{"formula": "rutile GeO2", "sg": "P4_2/mnm", "xc": "DFT-PBEsol", "unit-cell volume [Å³]": 56.55, "number of formula units Z": 2, "volume per atom [Å³]": 9.425}
{"formula": "MgLaAgSi2", "sg": "I-4m2", "xc": "DFT-PBEsol", "unit-cell volume [Å³]": 197.8, "number of formula units Z": 2, "volume per atom [Å³]": 19.78}
{"formula": "EuOs12C6", "sg": "R-3m", "xc": "PBE+U", "unit-cell volume (hexagonal axes) [Å³]": 731.9, "number of formula units Z": 3, "volume per atom [Å³]": 12.84}
{"formula": "TiPtCu2", "sg": "P4/mmm", "xc": "hybrid DFT (HSE06)", "unit-cell volume (4 atoms) [Å³]": 55.53, "volume per atom [Å³]": 13.88}
{"formula": "θ-Fe4Al13", "sg": "C2/m", "xc": "vdW-DF-cx", "unit-cell volume [Å³]": 1445, "number of formula units Z": 6, "volume per atom [Å³]": 14.17}
{"formula": "Ga4AlIn3As4Sb4", "sg": "Cm", "xc": "DFT (r2SCAN)", "unit-cell volume (32 atoms) [Å³]": 914.2}
{"formula": "Ta2VCN2", "sg": "Cm", "xc": "PET-MAD-S 1.6 (machine-learned potential)", "unit-cell volume (Z = 2) [Å³]": 124.0}
{"formula": "Hf2Al5Ge", "sg": "P4/mmm", "xc": "DFT (r2SCAN)", "unit-cell volume [Å³]": 135.6, "number of formula units Z": 1}
{"formula": "ordered Si0.5Ge0.5", "sg": "Cm", "xc": "DFT-PBEsol", "unit-cell volume (24 atoms) [Å³]": 524.7}
{"formula": "ZrTa", "sg": "Pm-3m", "xc": "DFT (r2SCAN)", "unit-cell volume [Å³]": 40.49, "number of formula units Z": 1}
{"formula": "Y16CuSi31", "sg": "Fmm2", "xc": "DFT (r2SCAN)", "unit-cell volume [Å³]": 3656, "number of formula units Z": 4}
{"formula": "HfZn3", "sg": "I4/mmm", "xc": "DFT (r2SCAN)", "unit-cell volume (8 atoms) [Å³]": 125.6}
{"formula": "CsKLi2ZrTe4", "sg": "P2", "xc": "MS1", "unit-cell volume (Z = 1) [Å³]": 342.5}
{"formula": "trigonal Se", "sg": "P3_221", "xc": "PBEsol+D3(BJ)", "remark": "doubtful: it relaxed to a cell whose proportions differ from the given one's by over 8%", "unit-cell volume (3 atoms) [Å³]": 66.66}
{"formula": "CsGaP", "sg": "Immm", "xc": "hybrid DFT (HSE06)", "unit-cell volume (12 atoms) [Å³]": 403.1}
{"formula": "LaSbTe", "sg": "P4/nmm", "xc": "PET-OMat-S (machine-learned potential)", "unit-cell volume [Å³]": 188.6, "number of atoms in the cell": 6}